{"formula": "LaPdAl2", "sg": "Cmcm", "xc": "r2SCAN meta-GGA", "unscreened intraband plasma energy [eV]": 3.98, "unscreened plasma energy (minimum over polarisation directions) [eV]": 2.85, "lowest-energy plasmon [eV]": 12.56, "plasmonic FOM (−Re ε/Im ε) at 633 nm": 0.38, "solar energy absorption of an opaque layer [%]": 40, "fraction of daylight transmitted by a 10-nm-thick film [%]": 33}
{"formula": "AgHfPd", "sg": "P4/nmm, No. 129", "xc": "HSEsol", "DOS within ~0.2 eV of E_F [states/eV per atom]": 0.337}
{"formula": "a-As–Te–Se (11 at.% As, 50 at.% Te and 39 at.% Se)", "xc": "r²SCAN+rVV10", "remark": "a learned potential made the glass", "harmonic vibrational heat capacity per unit mass at 500 K [J g⁻¹ K⁻¹]": 0.240, "harmonic vibrational heat capacity per unit mass at 600 K [J g⁻¹ K⁻¹]": 0.241}
{"formula": "SrRh3Cu2", "sg": "P6/mmm, No. 191", "xc": "r2SCAN meta-GGA", "average volume of strontium atoms by Bader partitioning [Å³]": 16.9, "average volume of rhodium atoms by Bader partitioning [Å³]": 19.0, "average volume of copper atoms by Bader partitioning [Å³]": 13.1}
{"formula": "Gd2NF3", "sg": "Ibam, No. 72", "xc": "r²SCAN shifted to the HSE06 gap", "threshold energy for direct absorption of 1 per micrometer [eV]": 4.66, "computed absorption threshold measured from the band-gap energy [eV]": 0.62, "threshold energy for direct absorption of 10 per micrometer [eV]": 4.83, "direct-transition absorption coefficient α(589 nm) [per μm]": 0.00, "ideal solar cell efficiency η (thickness L = 0.5 μm, direct absorption) [%]": 0.0}
{"formula": "CsCaTiCl6", "sg": "C2, No. 5", "xc": "r²SCAN+U+rVV10", "minimum Ti–Cl interatomic distance [angstrom]": 2.43, "minimum Ca–Cl interatomic distance [angstrom]": 2.70, "minimum Cs–Cl interatomic distance [angstrom]": 3.42}
{"formula": "Zn3In2Se6", "sg": "R3, No. 146", "xc": "r2SCAN meta-GGA", "ordinary refractive index": 2.588, "refractive index for polarisation parallel to the c-axis": 2.590}
{"formula": "Ti2Ni3Zn", "sg": "P4/mmm", "xc": "r2SCAN meta-GGA", "average volume of titanium atoms by Bader partitioning [Å³]": 9.7, "average volume of nickel atoms by Bader partitioning [Å³]": 15.0, "average volume of zinc atoms by Bader partitioning [Å³]": 12.3}
{"formula": "C11H10N2O6", "sg": "P-1, No. 2", "xc": "r²SCAN+rVV10", "atomic volume [Å³ per atom]": 9.1}
{"formula": "M'-LuTaO4", "case": "self-localized electron", "xc": "r2SCAN meta-GGA", "self-trapping energy [eV]": 0.53, "energy level below the conduction band minimum [eV]": 1.42, "distortion energy E_dist [eV]": 0.89, "hopping barrier [eV]": 0.19}
{"formula": "Dy4CoCd", "sg": "F-43m, No. 216", "xc": "r2SCAN meta-GGA", "5d orbital population per Dy atom (occupied states)": 2.3, "occupied Dy 5d band center relative to the Fermi level [eV]": -1.38, "3d orbital population per Co atom (occupied states)": 8.0, "occupied Co 3d band center relative to the Fermi level [eV]": -1.45, "4d orbital population per Cd atom (occupied states)": 9.9, "occupied Cd 4d band center relative to the Fermi level [eV]": -8.91}
{"formula": "CaMgNi4", "sg": "F-43m", "case": "(110) surface, ending in 2 Ni over CaMgNi2 and, on the other side, ending in CaMgNi2 over 2 Ni", "xc": "r2SCAN meta-GGA", "average surface formation energy [J/m2]": 1.60, "mean direction-averaged surface stress (tensile positive) [N/m]": 0.9}
{"formula": "HP2-SiS2(10-1) slab", "sg": "P21/c, No. 14", "case": "Si termination above 4 S, from the bulk band edges", "xc": "HSE06 hybrid DFT", "E_vac − E_CBM [eV]": 3.81}
{"formula": "Bi4GaGe4O14(AsO4)", "sg": "P-1", "xc": "r²SCANh", "ΔE_f [eV per atom]": -1.58}
{"formula": "Ti3MnFe2", "sg": "P4/mmm, No. 123", "case": "P = 4 GPa", "xc": "r2SCAN meta-GGA", "wavenumber of the lowest-lying optical phonon at the Brillouin zone centre (negative if imaginary) [cm-1]": 133.0}
{"formula": "MnFePt2Ni4", "sg": "P-4m2, No. 115", "case": "superlattice with a 2 + 2 repeat", "xc": "r2SCAN meta-GGA", "magnetic moment [μB per atom]": 1.31}
{"formula": "NaNiUS3", "sg": "Cmcm, No. 63", "xc": "r2SCAN meta-GGA", "minimum Ni–S interatomic distance [angstrom]": 2.25, "minimum U–S interatomic distance [angstrom]": 2.68, "minimum Na–S interatomic distance [angstrom]": 2.98}
{"formula": "Pm-3m ScPt3(100) on Pmc21 InGaN2(100) [wurtzite (11-20)]", "xc": "r²SCAN+rVV10 with HSE06 band edges", "remark": "this method failed a lab check: a barrier's change between two metals on one substrate", "electron Schottky barrier [eV]": 0.57, "hole Schottky barrier [eV]": 1.03}
{"formula": "Y2RhAuGa4", "sg": "Amm2, No. 38", "xc": "r2SCAN meta-GGA", "unscreened intraband plasma energy [eV]": 3.97, "unscreened plasma energy (minimum over polarisation directions) [eV]": 3.33, "lowest-energy plasmon [eV]": 14.19, "solar energy absorption of an opaque layer [%]": 45, "fraction of daylight transmitted by a 10-nm-thick film [%]": 25, "spectral width of the hyperbolic regime [eV]": 0.00}
{"formula": "F", "sg": "P63/m, No. 176", "xc": "GW (G₀W₀@PBEsol)", "computed E_gap [eV]": 11.12}
{"formula": "MoS2", "case": "H migration by the interstitial mechanism, bulk 2H, charge -1", "xc": "HSE06 hybrid DFT", "remark": "this method missed its lab check", "diffusion barrier in the (0 0 1) plane [eV]": 0.47}
{"formula": "Ca2Pd2Au15", "sg": "R-3m", "xc": "r2SCAN meta-GGA", "4d orbital population per Pd atom (occupied states)": 9.6, "occupied Pd 4d band center relative to the Fermi level [eV]": -1.84, "5d orbital population per Au atom (occupied states)": 9.8, "occupied Au 5d band center relative to the Fermi level [eV]": -4.41}
{"formula": "MgNH", "sg": "P6/m, No. 175", "case": "Mg_i", "xc": "r²SCAN with HSE06 band edges", "zero-phonon transition energy for hole capture by the q = +1 defect [eV]": 2.03, "E_rel (h⁺ capture at q = +1) [eV]": 1.60, "mean phonon energy E_ph for capture of a hole by the +1 charge state [meV]": 41, "Huang–Rhys factor (lower bound) for hole capture in the +1 charge state": 39.2, "classical barrier for nonradiative hole capture in charge state +1 [eV]": 0.03}
{"formula": "Ta2Ni3S8", "sg": "Pbam, No. 55", "case": "Ta_Ni, at (0.15, 0.27, 0), Wyckoff 4g, synthesis conditions most conducive to this defect", "xc": "r²SCAN with HSE06 band edges", "remark": "further charges may be stable", "defect formation energy at the valence band maximum (q = +3) [eV]": 0.93, "defect formation energy at the valence band maximum (q = +1) [eV]": 0.43}
{"formula": "La2OTe2", "sg": "Ibam", "xc": "r²SCAN+rVV10", "C44 [GPa]": 19.2, "C55 [GPa]": 32.8, "C66 [GPa]": 23.2}
{"formula": "V4Cr2Ga3N3", "sg": "C2/c, No. 15", "xc": "r2SCAN meta-GGA", "free-carrier plasma frequency [eV]": 2.14, "Fermi-surface rms average of v_F [×10⁵ m/s]": 1.85, "ρλ [×10⁻¹⁶ Ω m²]": 21.7, "plasma frequency along the direction where it is lowest [eV]": 1.57, "highest plasma frequency ω_p in any direction [eV]": 2.42, "resistivity scaling figure of merit ρλ for the best axis [×10⁻¹⁶ Ω m²]": 18.3}
{"formula": "K2CeAu2Se4", "sg": "C2/m, No. 12", "xc": "r²SCAN+rVV10", "splitting of the top two valence bands [eV]": 0.53}
{"formula": "NdMoReO8", "sg": "P21/c, No. 14", "xc": "r2SCAN meta-GGA", "Pugh ratio (K/G)": 1.48, "v_l [km/s]": 3.18, "transverse sound velocity [km/s]": 1.89, "average sound speed v_avg [km/s]": 2.10, "Debye temp. [K]": 243, "lower limit of lattice thermal conductivity [W/(m·K)]": 0.59}
{"formula": "HfSnO", "sg": "P3m1, No. 156", "xc": "MACE-MPA-0 (machine-learned potential)", "remark": "doubtful: it relaxed to a cell whose proportions differ from the given one's by over 8%", "wavenumber of the lowest-lying optical phonon at the Brillouin zone centre (negative if imaginary) [cm-1]": 44.33}
{"formula": "MoFePt2", "sg": "I4/mmm, No. 139", "xc": "r2SCAN meta-GGA", "EFG asymmetry parameter η at the Mo site": 0.00, "zz component of the Fe electric-field-gradient tensor in its principal axis system [×10²¹ V/m²]": 2.61, "EFG asymmetry parameter η at the Fe site": 0.00}
{"formula": "KAs", "sg": "P212121, No. 19", "xc": "r2SCAN meta-GGA", "magnetic moment [μB per atom]": 0.00}
{"formula": "Ca2Ir2InAl3", "sg": "Cm", "xc": "r2SCAN meta-GGA", "C11 [GPa]": 83.8, "C12 [GPa]": 26.9, "C13 [GPa]": 34.8, "C22 [GPa]": 135, "C23 [GPa]": 71.3, "C33 [GPa]": 118}